## Sc<sub>3</sub>Rh<sub>2</sub>Zn (#123)
r2SCAN meta-GGA results
conventional cell volume (6 atoms): 103.2 Å³

## AgNi (Pm-3m)
r2SCAN+rVV10 results
conventional cell volume: 27.09 Å³
number of formula units Z: 1
volume per atom: 13.55 Å³

## B<sub>2</sub>AsP (#122)
r2SCAN+rVV10 results
conventional cell volume (16 atoms): 201.1 Å³
volume per atom: 12.57 Å³

## SbAsP<sub>6</sub> (#146)
BLYP+D3(BJ)+SOC results
conventional cell volume (hexagonal axes, Z = 3): 502.7 Å³

## Na<sub>2</sub>AuCl (#225)
HSEsol results
conventional cell volume: 358.9 Å³
number of atoms in the cell: 16

## TiPdSi<sub>2</sub> (#31)
DFT (PBE) results
conventional cell volume: 117.2 Å³
number of atoms in the cell: 8

## monoclinic Hg2SSe4TeZn4 (C2)
HISS results
conventional cell volume (Z = 2): 598.6 Å³

## Sr<sub>2</sub>TeBrCl (#156)
rVV10 results
conventional cell volume: 170.0 Å³
number of formula units Z: 1

## Zr<sub>2</sub>V<sub>2</sub>C<sub>3</sub> (#160)
PET-OMAD-S (machine-learned potential) results
conventional cell volume (hexagonal axes): 250.1 Å³
number of formula units Z: 3

## Ti5HfCN5 (P3m1)
PET-OMAD-S (machine-learned potential) results
conventional cell volume (Z = 1): 117.0 Å³

## SiSbI (#156)
rev-vdW-DF2 results
conventional cell volume (3 atoms): 86.36 Å³
volume per atom: 28.79 Å³

## Sr3CaO4 (Pm-3m)
DFT (PBEsol) results
conventional cell volume: 129.4 Å³
number of atoms in the cell: 8

## CdZnGe2As4 (I-4)
DFT (PBEsol) results
conventional cell volume (16 atoms): 379.9 Å³
volume per atom: 23.74 Å³

## Y<sub>5</sub>InN<sub>6</sub> (#10)
HSE06 hybrid DFT results
conventional cell volume: 170.4 Å³
number of atoms in the cell: 12

## Sn<sub>2</sub>IrO<sub>6</sub> (#65)
r2SCAN+rVV10 results
conventional cell volume (Z = 4): 415.1 Å³

## Y<sub>2</sub>CS (#166)
DFT (PBEsol) results
conventional cell volume (hexagonal axes, 12 atoms): 220.3 Å³
volume per atom: 18.36 Å³

## PbGeSO<sub>6</sub> (#149)
HSE06 hybrid DFT results
conventional cell volume: 107.4 Å³
number of formula units Z: 1

## Mg<sub>2</sub>TiSnO<sub>6</sub> (#146)
DFT (PBEsol) results
conventional cell volume (hexagonal axes): 323.3 Å³
number of atoms in the cell: 30

## Cd<sub>4</sub>SSe<sub>2</sub>Te (#115)
HSE06 hybrid DFT results
conventional cell volume: 236.3 Å³
number of formula units Z: 1

## Ba<sub>2</sub>La<sub>3</sub>Cu<sub>4</sub>O<sub>11</sub> (#107)
r2SCAN meta-GGA results
conventional cell volume: 560.4 Å³
number of formula units Z: 2
volume per atom: 14.01 Å³

## LiMgNiPt (#216)
r2SCAN meta-GGA results
conventional cell volume (16 atoms): 212.8 Å³
volume per atom: 13.30 Å³

## Ba<sub>2</sub>ZrTiO<sub>6</sub> (#25)
r2SCAN+D3(BJ)-ATM results
conventional cell volume: 138.9 Å³
number of formula units Z: 1

## Fe<sub>2</sub>Pd<sub>2</sub>Ni<sub>5</sub> (#12)
HSE06 hybrid DFT results
conventional cell volume (18 atoms): 226.3 Å³
volume per atom: 12.57 Å³

## Ge<sub>3</sub>SeTe<sub>2</sub> (#139)
revTPSS results
conventional cell volume (Z = 2): 288.1 Å³

## AgBiP<sub>2</sub>Se<sub>6</sub> (#148)
rVV10 results
conventional cell volume (hexagonal axes, 60 atoms): 1583 Å³

## BaCu<sub>2</sub>O<sub>2</sub> (#141)
SevenNet-l3i5 (machine-learned potential) results
conventional cell volume (20 atoms): 340.5 Å³
volume per atom: 17.02 Å³

## BiSbS2Te (Cm)
HSE06+D3(BJ) results
conventional cell volume: 522.9 Å³
number of formula units Z: 4
volume per atom: 26.15 Å³

## SrTi<sub>5</sub>O<sub>11</sub> (#14)
r2SCAN meta-GGA results
conventional cell volume (Z = 4): 791.5 Å³

## Pd5InAl2 (I4/mmm)
r2SCAN meta-GGA results
conventional cell volume: 241.1 Å³
number of atoms in the cell: 16

## Th<sub>2</sub>NPO (#156)
r2SCAN meta-GGA results
conventional cell volume (Z = 1): 96.75 Å³
volume per atom: 19.35 Å³

## InAlO3 (C2/m)
SevenNet-0 (machine-learned potential) results
conventional cell volume: 244.5 Å³
number of formula units Z: 4

## In<sub>3</sub>Ga<sub>5</sub>Se<sub>6</sub>S<sub>2</sub> (#156)
rev-vdW-DF2 results
conventional cell volume (16 atoms): 415.9 Å³